Calculated properties

SrAu2Ga5 (Immm) was studied in r²SCAN, where its occupation n_5d per Au atom equals 9.5, its band center ε_5d − E_F of occupied Au states equals -5.58 eV, its occupation n_4s per Ga atom equals 1.2, its band center ε_4s − E_F of occupied Ga states equals -6.31 eV, its occupation n_4p per Ga atom equals 2.2 and its band center ε_4p − E_F of occupied Ga states equals -3.90 eV.
Within r²SCAN, Zr3Ni4Bi4 (I-42m) (at 300 K) is found to have a lattice thermal conductivity of 6.3 W m⁻¹ K⁻¹, an isotope-pure lattice thermal conductivity (LTC) of 6.4 W m⁻¹ K⁻¹, a lattice thermal conductivity at a grain size of 100 nm of 3.3 W m⁻¹ K⁻¹, a phononic thermal diffusivity of 3.4 mm²/s, an isochoric volumetric heat capacity of 1.84 MJ/(m³ K) and a heat-capacity-weighted relative anharmonic linewidth (% of phonon frequency) of 0.62.
Within r²SCAN, Cs₂KIn₃F₁₂ (R3̄m) is found to have an energy above hull (E_hull) of 18 meV per atom, a cohesive energy (E_coh) of 4.04 eV per atom and a density ρ of 4.20 g/cm^3.
MgIn3ON3 (Pmc21) was studied in r²SCAN+rVV10 with the gap of HSE06, with independent particles, where its k (film, λ = 193 nm) equals 1.13 and its optical constant n of the film at a wavelength of 193 nm equals 2.19.
RbCdBr3 (C2/c) was studied in HSE, where its theoretical E_g equals 2.33 eV.
Within r²SCAN, La₄PtNi₂Pd (Pmm2) is found to have a density of states N(E) averaged over approximately E_F ± 0.2 eV of 0.780 states/eV per atom.
Cu₂InSe₂S (Cc) was studied in r²SCAN, where its G equals 21.7 GPa, its elastic modulus (E) equals 58.9 GPa, its Poisson coefficient equals 0.36, its density ρ equals 5.46 g/cm^3, its K equals 70.1 GPa and its universal elastic anisotropy (A_U) equals 1.1.
Within HSE, Be4ZrTi (Immm) is found to have a volume of 12.4 Å3/atom.
Within r²SCAN+rVV10, C₁₄H₈N₂S₂ (P2₁/c) is found to have an incompressibility of 14 GPa.
In2Se3-tet on SbI3 was studied in r²SCAN+rVV10 with HSE06 band edges (remark: this method failed a lab check: barrier for holes), where its VBO (bottom layer relative to the top layer) equals -0.946 eV.
Within r²SCAN+SOC, Zr substituting for Nb in Ti3Ta4NbC4 (P3m1) (1 in 4) (remark: doubtful: it includes the strain energy of another functional's geometry) is found to have a substitution energy of 0.20 eV.
Within r²SCAN, SmTiGe (I4/mmm) is found to have a Sm local moment (4f moments not included) of 0.24 μB, a Ti local moment (4f moments not included) of 1.03 μB and a Ge local moment (4f moments not included) of -0.09 μB.
N-type conduction in LiBr·H₂O (Cmcm) was studied in HSE06 + spin-orbit coupling, where its (PF/τ)_max (300 K) equals 2.6 ×10¹⁰ W/(m K² s), its (PF/τ)_max (600 K) equals 7.2 ×10¹⁰ W/(m K² s) and its (PF/τ)_max (900 K) equals 13 ×10¹⁰ W/(m K² s).
Within r²SCAN+rVV10 shifted to the HSE06 gap, Rb₂TcI₂Cl₄ (I4/mmm) is found to have a long-wavelength refractive index of 2.06, a clamped-ion dielectric permittivity ε(∞) of 4.24, an optical constant n at 589 nm of 2.25, a birefringence Δn at long wavelengths of 0.227, a birefringence (λ = 589 nm) of 0.350 and an energy at which direct absorption first reaches 1 per micrometre of 2.73 eV.
Ag₅Se₂F₂ (C2/m) was studied in r²SCAN, where its width of the energy range where the principal components of Re ε differ in sign equals 0.21 eV and its absorptive part ε_2 of the interband dielectric function averaged from 800 to 2500 nm equals 6.1.
Li₂SrSnS₄ (I4̄2m) was studied in r²SCAN, where its phonon contribution to the Helmholtz free energy (T = 50 K) equals 40 meV per atom, its phonon contribution to the Helmholtz free energy (T = 100 K) equals 36 meV per atom, its phonon contribution to the Helmholtz free energy (T = 200 K) equals 20 meV per atom, its phonon contribution to the Helmholtz free energy (T = 298 K) equals -5 meV per atom, its phonon contribution to the Helmholtz free energy (T = 600 K) equals -126 meV per atom and its phonon contribution to the Helmholtz free energy (T = 1000 K) equals -344 meV per atom.
Within r²SCAN, TiV₂Al₃ (Cmmm) is found to have a volume of 15.2 Å3/atom.
A neutral vacancy on the Mo sublattice (next to 5 S and 1 Te) in a sheet of Mo₄S₅Se₂Te (36-atom simulation cell) was studied in r²SCAN, where its maximum spin magnetic moment on a single atom equals 0.331 μB.
Within r²SCAN, W₆Co₆C (Fd3̄m) is found to have a magnetization of 0.69 T and an electron spin polarisation at ε_F of -29 %.
In₃AlSe₆ (Cm) was studied in r²SCAN+D3(BJ), where its frequency of the lowest Γ-point optical mode (negative values denote imaginary frequencies) equals -27.38 cm-1.
Within r²SCAN, CaLaAuSi₃ (Fmmm) is found to have an E_form of -0.76 eV per atom.
Within r²SCAN, Ti4NiRh3 (P4/mmm) is found to have a distance between the nearest titanium and nickel atoms of 2.59 Å and a distance between the nearest titanium and rhodium atoms of 2.66 Å.
LiPb₂PdO₆ (P2₁/c) was studied in r²SCAN, where its theoretical E_g equals 0.00 eV.
Within r²SCAN+rVV10 and r²SCAN, PtOF₂ (Pca2₁) is found to have a centre wavenumber of the strongest Raman band of 651 cm-1, an area percentage of the strongest Raman peak of 21, a Raman scattering efficiency S of the strongest mode of 950 ×10⁻⁹ per cm per sr, a sum of the scattering efficiencies of all Raman lines of 4400 ×10⁻⁹ per cm per sr and a ⟨ε_∞⟩ of 5.63.